Computed values

We ran r²SCAN+rVV10 on Hf(SO4)2·4H2O (Fddd) and found that its intralayer electron effective mass is 4.2 m₀, its electron effective mass for density of states calculations is 8.0 m₀, its effective density of states at the conduction band edge at 300 K is 5.7e+20 cm^-3, its gap to the next-higher conduction band is 0.00 eV, its effective mass of a hole (m*$_h$) is 6.3 m₀ and its in-plane hole effective mass is 6.6 m₀.

When Ni$_3$FeMn$_4$ (Fmm2, No. 42) is calculated with r2SCAN meta-GGA (remark: doubtful: the cell isn't fully relaxed), the DOS within ~0.4 eV of E$_F$ is 0.824 states/eV per atom, the spin polarization around the Fermi energy is -20.06 %, the largest atomic spin magnetic moment is 3.599 μB and the enthalpy of mixing ΔH$_{mix}$ from the Pmmn end members MnFe and MnNi is -375.9 meV per atom.

When VMg$_2$CaF$_8$ (Cmmm, No. 65) is calculated with r²SCAN+SOC, the V orbital moment for magnetization along the a axis is -0.026 μB.

We ran r2SCAN meta-GGA on PtRh$_2$ScB (P4/mmm, No. 123) and found that its density is 10.80 g/cm^3, its average nearest-neighbor distance ⟨d$_{NN}$⟩ is 2.233 angstrom, its unit cell dimension a is 4.127 angstrom, its cell length c is 4.123 angstrom and its Sc-site bond length averaged over the 12 nearest neighbours is 2.917 angstrom.

We ran TASK on Pd$_6$ZrSb (P4/mmm, No. 123) and found that its DOS within ~0.2 eV of E$_F$ is 0.436 states/eV per atom.

When Cr(110) on HfC(110) (rock salt structure) is calculated with r²SCAN+rVV10, the interface spacing is 1.58 angstrom.

When SbB$_3$N$_4$ (P-4m2, No. 115) is calculated with GFN1-xTB (tight binding), the lowest ω$_{opt}$(Γ) (< 0 if imaginary) is 77.69 1/cm.

When AuRbSe$_2$ (P4/mbm, No. 127) is calculated with r²SCAN+rVV10, the Rb 4p orbital occupancy per atom is 6.0, the band center ε_4p − E$_{VBM}$ of occupied Rb states is -10.50 eV, the Au 5d orbital occupancy per atom is 9.2, the band center ε_5d − E$_{VBM}$ of occupied Au states is -4.20 eV, the Se 4p orbital occupancy per atom is 4.7 and the band center ε_4p − E$_{VBM}$ of occupied Se states is -1.98 eV.

When Sn$_2$Zn$_3$O$_7$ (Cmc2$_1$, No. 36) (at T = 600 K) is calculated with r2SCAN meta-GGA, the cubic anharmonic force as a percentage of the harmonic force at classical thermal displacements is 22, the percent of heat-carrying phonon scattering due to four-phonon processes is 17 and the wave-like tunneling share of κ$_L$ in percent is 27.

When PbCs$_2$Br$_6$ (Fm-3m, No. 225) is calculated with HSE06 hybrid DFT, the computed minimum direct energy gap is 1.12 eV, the computed E$_g$ (with SOC) is 1.04 eV and the computed direct band gap with SOC is 1.04 eV.

When GaZnSr$_2$ (P4/mmm, No. 123) is calculated with r2SCAN meta-GGA, the average volume per atom is 29 Å^3/atom.

We ran r²SCAN shifted to the HSE06 gap on Zr(SeO4)2 (Pnma) and found that its zero-frequency electronic refractive index is 1.85, its high-frequency relative permittivity is 3.42, its index of refraction at 589 nm is 1.88, its long-wavelength Δn is 0.024, its birefringence at 589 nm is 0.024 and its V$_d$ is 40.

When Sn$_2$TlLiBr$_6$ (R3, No. 146) is calculated with HSE06 hybrid DFT, the computed bandgap is 2.4 eV.

We ran MACE-MPA-0 (machine-learned potential) on Sn3InN (Pm-3m) and found that its lowest ω$_{opt}$(Γ) (< 0 if imaginary) is -319.2 1/cm.

We ran TASK on BeCaBCN (P4/mbm, No. 127) and found that its computed bandgap is 1.7 eV.

We ran r2SCAN meta-GGA on Pt$_6$CaB$_4$ (P-3m1, No. 164) and found that its formation energy from the elements is -0.4 eV/atom.

We ran r2SCAN meta-GGA on CoLaN$_3$ (P-1, No. 2) and found that its La 5d orbital occupancy per atom is 1.5, its band center ε_5d − E$_{VBM}$ of occupied La states is -3.48 eV, its La 4f orbital occupancy per atom is 0.2, its band center ε_4f − E$_{VBM}$ of occupied La states is -2.14 eV, its Co 3d orbital occupancy per atom is 7.5 and its band center ε_3d − E$_{VBM}$ of occupied Co states is -2.03 eV.

When SrCu$_2$Te$_2$O$_6$Cl$_2$ (P2$_1$, No. 4) is calculated with r²SCAN+U, the Bader partial charge averaged over Sr sites is 1.69 e, the Bader partial charge averaged over Cu sites is 1.20 e, the Bader partial charge averaged over Te sites is 2.35 e, the Bader partial charge averaged over Cl sites is -0.72 e and the Bader partial charge averaged over O sites is -1.22 e.

We ran r2SCAN meta-GGA on Sc2FeSn6 (Cmmm) and found that its formation energy from the elements is -0.2 eV/atom.

We ran r²SCAN with HSE06 band edges on oxygen on the phosphorus site in Cd$_2$GeSiP$_4$ (I-4, No. 82) (growth conditions most conducive to defect formation) and found that its defect formation energy E^f for a mid-gap Fermi level is 2.26 eV.

We ran DFT (PBEsol) on Al$_5$MoSc$_2$ (I4mm, No. 107) (at the lattice parameters of Sc$_2$MoGa$_5$) and found that its DOS within ~0.2 eV of E$_F$ is 0.479 states/eV per atom.

When ScCuCl$_4$ (I-4, No. 82) is calculated with vdW-DF3-opt2, the average volume per atom is 25 Å^3/atom.

We ran r2SCAN meta-GGA on LuNaF$_4$ (C2/m, No. 12) and found that its average volume per atom is 13 Å^3/atom.

When La6Sb2PTe3 (C2/m) is calculated with r²SCAN+rVV10, the ρλ along the worst axis is 43.1 ×10⁻¹⁶ Ω m².

We ran HSE06 hybrid DFT on V$_3$OF$_{11}$ (Pc, No. 7) and found that its computed bandgap is 3.7 eV.

When Ba$_3$GeO$_4$ (P4/mmm, No. 123) is calculated with HSE06 hybrid DFT, the computed min. direct gap is 1.654 eV and the median optical transition energy E$_{med}$ is 6.987 eV.

When orthorhombic NiSi(111) covered by orthorhombic CoB(110) is calculated with r²SCAN+rVV10, the minimum interfacial distance is 2.00 angstrom.

When BaSb (P-62m, No. 189) is calculated with r²SCAN+SOC (remark: The undoped crystal's own electrons and holes change the coefficient by 10 μV/K or more up to 10¹⁹ per cm³ at 600 K and up to 10²⁰ at 900 K, and the second set's often at heavier doping and lower temperature too. Those values, of which some even have their sign reversed, hang on the gap, and on giving electrons and holes the same relaxation time. r2SCAN usually makes a gap too narrow. HSE06 gives these bands a gap of 0.50 eV), the intrinsic conductivity normalised by the relaxation time τ at 300 K is 0.0077 ×10¹⁸ per Ω m s, the intrinsic conductivity normalised by the relaxation time τ at 600 K is 0.36 ×10¹⁸ per Ω m s and the intrinsic conductivity normalised by the relaxation time τ at 900 K is 1.8 ×10¹⁸ per Ω m s.

We ran r²SCAN+U on Cu$_{12}$Rb$_{14}$O$_{13}$ (Pm-3m, No. 221) and found that its computed bandgap is 0.6 eV.

We ran r²SCAN+U+rVV10 on Fe2GeI8 (C2/m) and found that its ⟨μ$_{spin}$(Fe)⟩ including induced moments is 5 μB.

As measured, unstrained Fe (phase not stated) has a band gap of 0 eV (a metal, no gap). We ran HSE06 hybrid DFT on Fe (Fm-3m, No. 225) ([111] axis strained uniaxially by +1.5%) and found that its computed bandgap is 0.0 eV.

We ran MACE-MPA-0 (machine-learned potential) on Al$_6$AgCuTa$_4$ (C2/m, No. 12) (remark: without LO-TO splitting) and found that its highest phonon wavenumber at q = 0 (without LO–TO splitting) is 281 1/cm.